Task: estimate the HSE result for interstitial Na at the SiO₂/Si(001) interface, rough model (1.69·10¹⁴ at./cm²) (remark: includes band bending; an idealized interface; this method failed its lab check).
Answer: upward shift of the SiO₂ band edges relative to silicon caused by the dopant -1.40 eV

Q: What does r²SCAN give for La₂Ti₂SiO₉ in C2/m?
A: The net spin moment is 0.00 μB/atom.